Calculated properties

| Compound | Symmetry | Case | Functional | Remark | Volume [Å³ per atom] |
|---|---|---|---|---|---|
| SnNi6Sb | P-6m2 | - | optPBE-vdW | - | 13.2 |
| ZnCuSrF7 | P4_2/mmc | - | r²SCAN | - | 12.3 |
| C16H11ClN2O4 | P-1 | - | r2SCAN+rVV10 | - | 9.9 |
| W2MnPtNi2 | P4mm | - | r²SCAN | not the ground state | 13.6 |
| ordered Ba0.625Sr0.25Ca0.125 | Pmc2_1 | - | r²SCAN | - | 61.3 |
| In3GaAs3Sb | P4/mmm | - | r2SCAN+rVV10 | - | 23.3 |
| TaSr2Na3S6 | C2/m | - | r²SCAN | - | 23.5 |
| ordered Mg0.5Hg0.5S | Cm | +1% biaxial strain in the (001) plane | DFT-LDA | - | 23.5 |
| Y2Ge3Te6 | C2/m | - | r2SCAN+rVV10 | - | 30.8 |
| Zr4O | Cmce | - | r²SCAN | - | 19.2 |
| ZrRuGe | Ima2 | - | r²SCAN | - | 16.5 |
| SrRa3Po4 | Cmmm | - | r2SCAN+rVV10 | - | 47.1 |